{"formula": "YCr6Sn2Ge4 (yttrium chromium tin germanide)", "sg": "P6/mmm, #191", "case": "double counting: fixed, bands: pbesol, kelvin: 600", "xc": "PBEsol+DMFT at 600 K with a fixed double counting", "magnetic ions' share of the states at the poorer edge of the gap by DMFT, taken as 0 if there is no gap or a wide band sets it [%]": 0.00}